First-principles data

According to r2SCAN, KCu3Cd(CN)6 (C2) has a mass per unit volume of 2.52 g/cc, an E_hull (compound itself excluded from the hull) of 287 meV atom⁻¹ and a crystal binding energy relative to isolated atoms of 4.99 eV/atom.
At the r2SCAN level, NaPt6Zn5 (No. 139) shows a mass per unit volume of 14.49 g/cc, an E_hull (compound itself excluded from the hull) of 68 meV atom⁻¹, a crystal binding energy relative to isolated atoms of 4.07 eV/atom and a Fermi-level density of states of 0.25 per eV per atom.
According to r2SCAN+rVV10, Ba2SnTeO6 (No. 225) has a mass per unit volume of 6.86 g/cc, an E_hull (compound itself excluded from the hull) of 122 meV atom⁻¹ and a crystal binding energy relative to isolated atoms of 4.98 eV/atom.
At the r2SCAN level, Zr2Fe3Al (No. 166) shows a mass per unit volume of 6.81 g/cc, an E_hull (compound itself excluded from the hull) of 15 meV atom⁻¹, a crystal binding energy relative to isolated atoms of 5.12 eV/atom and a Fermi-level density of states of 0.78 per eV per atom.
At the HSE06 level, Ra2GdWO6 (No. 194) shows a mass per unit volume of 9.06 g/cc.
At the r2SCAN level, SrNiRuAs2 (No. 129) shows a mass per unit volume of 6.90 g/cc, a crystal binding energy relative to isolated atoms of 4.44 eV/atom and a Fermi-level density of states of 0.601 per eV per atom.
At the r2SCAN level, Hg2Cd (P6222) shows a mass per unit volume of 11.98 g/cc, a crystal binding energy relative to isolated atoms of 0.64 eV/atom and a Fermi-level density of states of 0.31 per eV per atom.
According to r2SCAN, RbPd2Sb2 (No. 139) has a mass per unit volume of 6.43 g/cc, an E_hull (compound itself excluded from the hull) of 60 meV atom⁻¹, a crystal binding energy relative to isolated atoms of 3.29 eV/atom and a Fermi-level density of states of 0.49 per eV per atom.
According to PBE, TbMgZn (P-62m) has a mass per unit volume of 5.98 g/cc, an E_hull (compound itself excluded from the hull) of -15 meV atom⁻¹ and a Fermi-level density of states of 0.88 per eV per atom.
According to r2SCAN+rVV10, KAsSe2 (No. 40) has a mass per unit volume of 3.38 g/cc, an E_hull (compound itself excluded from the hull) of 36 meV atom⁻¹ and a crystal binding energy relative to isolated atoms of 3.02 eV/atom.
According to PBE, LiCu2P2 (No. 139) has a mass per unit volume of 4.49 g/cc, an E_hull (compound itself excluded from the hull) of -21 meV atom⁻¹, a crystal binding energy relative to isolated atoms of 3.46 eV/atom and a Fermi-level density of states of 0.20 per eV per atom.
According to r2SCAN, Cs2ScInF6 (Fm-3m) has a mass per unit volume of 4.43 g/cc and a crystal binding energy relative to isolated atoms of 4.60 eV/atom.